RhNiP (F-43m) by PBEsol+DMFT → Sommerfeld parameter γ 4.038 mJ/(mol K²)
Nb2Mn3Sn (R-3m), on the lattice of Nb2Mn3Ge by PBEsol+DMFT → Sommerfeld parameter γ 94.80 mJ/(mol K²)
D022 Pd3In by PBEsol+DMFT → Sommerfeld parameter γ 2.908 mJ/(mol K²)
B11 TiAu (P4/nmm) by PBEsol+DMFT → Sommerfeld parameter γ 2.796 mJ/(mol K²)
Ti3Ag4 (I4/mmm) by PBEsol+DMFT → Sommerfeld parameter γ 22.113 mJ/(mol K²)
Li2MoBr6 (R-3) by PBEsol+DMFT → Sommerfeld parameter γ 100.80 mJ/(mol K²)
Ru3Co5 (Pmm2) by PBEsol+DMFT → Sommerfeld parameter γ 78.096 mJ/(mol K²)
Ta4NbC4 (I4/m) by PBEsol+DMFT → Sommerfeld parameter γ 7.434 mJ/(mol K²)